Simulation summary

r2SCAN+rVV10 predicts that orthorhombic C12H12NaO12Tb (C222_1) (remark: 4f levels left out) has an E_above_hull of 134 meV/atom and a calculated density of 2.31 g/cm^3.
r2SCAN+rVV10 gives monoclinic Sb3PoBr7 (Cm) an E_above_hull of 36 meV/atom, an atomization energy per atom of 2.48 eV per atom, a calculated density of 5.00 g/cm^3 and a formation energy E_f calculated with spin–orbit coupling (SOC) of -0.529 eV per atom.
r2SCAN+rVV10 predicts that CdSnBr4 (C2/m) has an E_above_hull of 39 meV/atom, an atomization energy per atom of 2.69 eV per atom, a calculated density of 4.86 g/cm^3 and a formation energy E_f calculated with spin–orbit coupling (SOC) of -0.892 eV per atom.
r2SCAN+rVV10 predicts that monoclinic Tl6At5Br (C2/m) has an E_above_hull of 24 meV/atom, a calculated density of 7.68 g/cm^3 and a formation energy E_f calculated with spin–orbit coupling (SOC) of -0.492 eV per atom.
r2SCAN+rVV10 gives monoclinic CaAg2GeBr6 (C2/c) an E_above_hull of 31 meV/atom, an atomization energy per atom of 3.15 eV per atom and a calculated density of 4.60 g/cm^3.
r2SCAN gives hexagonal Ce3AgGeS7 (P6_3) an E_above_hull of 0.0 meV/atom, an atomization energy per atom of 4.97 eV per atom and a calculated density of 5.01 g/cm^3.
r2SCAN+rVV10 predicts that tetragonal LiReO2F4 (P-42_1m) has an E_above_hull of 0.0 meV/atom, an atomization energy per atom of 4.81 eV per atom, a calculated density of 5.29 g/cm^3 and a formation energy E_f calculated with spin–orbit coupling (SOC) of -2.443 eV per atom.
r2SCAN+rVV10 gives monoclinic Rb2NpI2Cl4 (C2/m) an E_above_hull of 39 meV/atom, an atomization energy per atom of 3.65 eV per atom, a calculated density of 4.16 g/cm^3 and a formation energy E_f calculated with spin–orbit coupling (SOC) of -2.020 eV per atom.
r2SCAN+rVV10 predicts that monoclinic sodium thulium bismuth selenide (Na3Tm2BiSe6) (C2/m) (remark: 4f levels left out) has an E_above_hull of 4 meV/atom, a calculated density of 6.02 g/cm^3 and a formation energy E_f calculated with spin–orbit coupling (SOC) of -1.583 eV per atom.
r2SCAN+U predicts that cubic thallium zinc manganese fluoride (Tl2ZnMnF6) (Fm-3m) has an E_above_hull of 0.0 meV/atom, a calculated density of 7.30 g/cm^3 and a formation energy E_f calculated with spin–orbit coupling (SOC) of -2.433 eV per atom.
r2SCAN+rVV10 predicts that AmSn3I8 (P3m1) has an E_above_hull of 8 meV/atom, an atomization energy per atom of 2.85 eV per atom, a calculated density of 5.44 g/cm^3 and a formation energy E_f calculated with spin–orbit coupling (SOC) of -0.760 eV per atom.
r2SCAN+U predicts that monoclinic barium iron fluoride (Ba7Fe7F34) (C2/m) has an E_above_hull of 0.0 meV/atom and a calculated density of 4.54 g/cm^3.